r²SCAN+rVV10 gives monoclinic Bi2NaKCl8 (P2/m) a mean electron mass of 0.79 m_e.
DFT (r2SCAN) predicts that monoclinic MnNa2Se3 (C2/m) has a mean electron mass of 1.90 m_e.
GLLB-SC predicts that rhombohedral BiCuRb2Cs3Sb (R3m) has a mean electron mass of 0.22 m_e.
PBEsol+D3(BJ) predicts that triclinic C4H12F4O2Se2Sn2 (P-1) has a mean electron mass of 1.88 m_e.
DFT (r2SCAN) predicts that monoclinic Sc2ZnF8 (C2/m) has a mean electron mass of 5.70 m_e.
DFT (r2SCAN) predicts that cubic RhLiAgNaH6 (F-43m) has a mean electron mass of 0.86 m_e.
r²SCAN+rVV10 gives triclinic NiC8H12S4 (P-1) a mean electron mass of 2.40 m_e.
DFT-PBEsol gives Cs3SO4H (P-43m) (+2% uniaxial strain along [111], other dimensions held) a mean electron mass of 0.52 m_e.